We ran r²SCAN shifted to the HSE06 gap on Tl2ZnPu3O12 (C2/m, no. 12) and found that its calculated onset above band gap is 0.03 eV, its onset of direct absorption at 10 per μm is 2.61 eV, its direct absorption at 589 nm is 0.00 per μm and its efficiency of an ideal solar cell 0.5 μm thick by direct absorption is 10.4 %.

When Fdd2 Y3Ge5(001) on P4/nmm ThOSe(001) is calculated with r²SCAN+rVV10 (remark: this method failed a lab check: work of separation), the work of separation is 0.82 J/m².

We ran r²SCAN+SOC on TiTaFe4 (P-3m1, no. 164) and found that its spin magnetisation is 1.12 T.

When AuIrSe2 (R-3m, no. 166) is calculated with HSE06+SOC, the undoped Seebeck coefficient (900 K) is -477 μV/K.

When the Ba3HfTa2Se9 (11-23) surface (P63/mmc, no. 194) is calculated with r²SCAN+U, the surface energy is 0.46 J/m2.

When the MnIr2 (201) surface (Cm, no. 8) is calculated with r²SCAN+rVV10, the surface energy is 2.87 J/m2.

We ran r²SCAN with HSE06 band edges on a MgIn/Si (111) stack (remark: this method failed its lab check) and found that its electron barrier is 0.64 eV and its hole barrier is 0.48 eV.

When magnesium cobaltite (MgCo2O4) (P4122, no. 91) is calculated with HSE06 hybrid DFT, the calculated band gap is 2.67 eV.

We ran r²SCAN+SOC on Cu2ZnSnTe2Se2 (C2, no. 5) (remark: The undoped crystal's own electrons and holes change the coefficient by 10 μV/K or more up to 10¹⁹ per cm³ at 300 K, up to 10²⁰ at 600 K and up to 10²⁰ at 900 K, and the second set's often at heavier doping and lower temperature too. Those values, of which some even have their sign reversed, hang on the gap, and on giving electrons and holes the same relaxation time. r2SCAN usually makes a gap too narrow. HSE06 gives these bands a gap of 0.50 eV) and found that its undoped conductivity over relaxation time (third, 300 K) is 0.48 ×10¹⁸ per Ω m s, its undoped conductivity over relaxation time (third, 600 K) is 2.0 ×10¹⁸ per Ω m s and its undoped conductivity over relaxation time (third, 900 K) is 4.3 ×10¹⁸ per Ω m s.

We ran r2SCAN meta-GGA on LaPdGa5 (P4/mmm) and found that its nearest neighbours (Pd–Ga) is 2.60 Å, its nearest neighbours (Ga–Ga) is 2.70 Å and its nearest neighbours (La–Ga) is 3.11 Å.

When potassium lutetium double molybdate (KLuMo2O8) (Pbcn, no. 60) is calculated with r²SCAN shifted to the HSE06 gap, the onset of direct absorption at 1 per μm is 5.17 eV, the calculated onset above band gap is 0.19 eV, the onset of direct absorption at 10 per μm is 5.43 eV, the direct absorption at 589 nm is 0.00 per μm and the efficiency of an ideal solar cell 0.5 μm thick by direct absorption is 0.0 %.

When Rb2AgInCl6 (R-3, no. 148) is calculated with r²SCAN+rVV10, the energy above hull is 0.0 meV/atom, the cohesive energy is 3.23 eV/atom and the density is 3.69 g/cm³.

We ran r²SCAN+rVV10 on the tetragonal Mn3Ga (001)/tetragonal InGaP2 (100) [zincblende (110)] interface (remark: this method failed a lab check: work of separation) and found that its work of separation is 2.18 J/m².

We ran HSE06 hybrid DFT on Ge in place of Si at the interface of TiSi(010) on Si(110) (1.59×10¹⁴ per cm²) (remark: an idealized interface; the same calculation in r2SCAN failed its lab check) and found that its electron barrier is 0.42 eV and its hole barrier is 0.73 eV.

We ran r²SCAN+rVV10 on I-42d CdSnAs2(100) on P-4m2 InGaSb2(001) [zincblende (100)], fit 3 and found that its shortest distance across is 2.47 Å.

We ran r2SCAN meta-GGA on Sc4AsSe2S (P2/m, no. 10) and found that its nearest neighbours (Sc–S) is 2.61 Å, its nearest neighbours (Sc–As) is 2.65 Å and its nearest neighbours (Sc–Se) is 2.76 Å.

When Sc6Si5 (Ibam, no. 72) is calculated with r2SCAN meta-GGA, the states at the Fermi level is 0.51 per eV per atom.

We ran GGA-PBEsol on TaRhAu2 (P4/mmm, no. 123) and found that its lowest optical phonon at the zone centre (negative if imaginary) is 40.77 cm⁻¹.

We ran r²SCAN+rVV10 on potassium hexachlorocadmate (K4CdCl6) (R-3c, no. 167) and found that its energy above hull is 0.0 meV/atom, its cohesive energy is 3.25 eV/atom and its density is 2.61 g/cm³. As measured, it has a density of 2.655 g/cm³ (single crystal, 293 K, flotation).

We ran r2SCAN meta-GGA on the LaAgAs2 (010) surface (Pbcm, no. 57) (outermost layer a half layer of Ag, subsurface 2 As) and found that its outer atoms move out from slab middle (Ag) is -0.27 Å.

We ran r2SCAN meta-GGA on Fe2SeS3 (Pm) and found that its bulk over shear modulus is 1.18, its longitudinal sound speed is 7.46 km/s, its transverse sound speed is 4.71 km/s, its mean sound speed is 5.18 km/s, its Debye temperature is 636 K and its minimum lattice thermal conductivity is 1.6 W/(m K).

We ran r2SCAN meta-GGA on Sc6Ni2Pd (Immm, no. 71) and found that its electrons per atom (filled shells, Sc 3d) is 1.9, its band centre from the Fermi level (filled shells, Sc 3d) is -1.47 eV, its electrons per atom (filled shells, Ni 3d) is 8.9, its band centre from the Fermi level (filled shells, Ni 3d) is -2.31 eV, its electrons per atom (filled shells, Pd 4d) is 9.3 and its band centre from the Fermi level (filled shells, Pd 4d) is -3.64 eV.

When C11H10Cl4N2Pd (P-1, no. 2) is calculated with r²SCAN+SOC, the valence spin splitting is 0.00 meV, the valence spin splitting coefficient α is 0.00 eV Å, the conduction spin splitting is 0.00 meV and the conduction spin splitting coefficient α is 0.00 eV Å.

When Ti(IO3)4 (P-1) is calculated with r2SCAN meta-GGA, the volume is 15.3 Å³/atom.

When Cu2HfS3 (C2/m, no. 12) is calculated with r2SCAN meta-GGA, the mean electron mass is 0.81 m_e.

We ran r2SCAN meta-GGA on Ag5Ga4 (I4/mmm) and found that its plasma frequency is 7.57 eV, its rms Fermi velocity is 11.2 ×10⁵ m/s, its resistivity times mean free path is 10.0 ×10⁻¹⁶ Ω m², its lowest plasma frequency is 7.18 eV, its highest plasma frequency is 8.29 eV and its resistivity times mean free path along best axis is 8.70 ×10⁻¹⁶ Ω m².

We ran GGA-PBEsol on Fe5Co2Ni (P4/mmm, no. 123) and found that its density of states within about 0.4 eV of the Fermi level is 0.915 states/eV per atom, its spin polarisation near the Fermi level is -53.82 %, its largest spin moment on one atom is 2.654 μB and its energy relative to the I4/mmm order is 0.597 meV/atom.

When HgSiAsH (P3m1, no. 156) is calculated with r²SCAN+rVV10, the mean electron mass is 0.25 m_e.

We ran r²SCAN+U on SrNi2Fe(PO4)3 (Imma) and found that its net moment is 0.00 μB/atom.

We ran r²SCAN+rVV10 on CeEuP2 (R-3m, no. 166) and found that its field gradient Vzz (Eu) is -0.65 ×10²¹ V/m², its field gradient's asymmetry (Eu) is 0.00, its quadrupole coupling size (Eu) is 14.2 MHz, its highest NQR line (Eu) is 4.26 MHz, its field gradient Vzz (P) is 0.21 ×10²¹ V/m² and its field gradient's asymmetry (P) is 0.00.

When ordered SnHgSe0.5Te1.5 (R-3m, no. 166) is calculated with BEEF-vdW (remark: doubtful: it includes the strain energy of another functional's geometry), the energy of formation is -0.10 eV/atom.

We ran r2SCAN meta-GGA on Sr2MgMoN4 (Pmmn) and found that its r2SCAN gap without the coupling is 1.97 eV.